DFT results

When Au$_{2}$Cs$_{2}$NpTe$_{4}$ (#12) is calculated with r²SCAN+rVV10, the unit cell volume (Z = 2) is 660.1 Å³. We ran r²SCAN on As$_{2}$BaO$_{8}$Ti (#164) and found that its unit cell volume (12 atoms) is 183.8 Å³. We ran SG4 on O$_{12}$SbY$_{6}$ (#148) and found that its unit cell volume (hexagonal axes) is 761.8 Å³ and its number of atoms in the cell is 57. When Hf$_{2}$Re (#194) is calculated with GGA-PBE, the unit cell volume (6 atoms) is 116.4 Å³. When Co$_{3}$Cu (#12) is calculated with MACE-MPA-0 (machine-learned potential), the unit cell volume is 89.61 Å³ and the number of atoms in the cell is 8. We ran optB86b-vdW on BiFO$_{2}$Pb (#129) and found that its unit cell volume is 162.5 Å³ and its number of atoms in the cell is 10. When Pd$_{5}$SeTl (#123) is calculated with r²SCAN, the unit cell volume (Z = 1) is 118.2 Å³. We ran LDA on Pu2InGe (P4/mmm) (remark: not the ground state) and found that its unit cell volume is 85.89 Å³ and its number of formula units Z is 1.